formula & symmetry & theory & result \\
\hline
FeMn6N2Sn & P4/mmm & r²SCAN & Fermi-level DOS projected onto Mn 3d orbitals (per eV per Mn atom) 0.37; Fermi-level DOS projected onto Fe 3d orbitals (per eV per Fe atom) 0.36; Fermi-level DOS projected onto Sn 5s orbitals (per eV per Sn atom) 0.036; Fermi-level DOS projected onto Sn 5p orbitals (per eV per Sn atom) 0.27; Fermi-level DOS projected onto N 2p orbitals (per eV per N atom) 0.12 \\
Ga2Ta & Cmcm & r²SCAN & Fermi-level DOS projected onto Ta 5d orbitals (per eV per Ta atom) 0.66; Fermi-level DOS projected onto Ga 4s orbitals (per eV per Ga atom) 0.021; Fermi-level DOS projected onto Ga 4p orbitals (per eV per Ga atom) 0.11 \\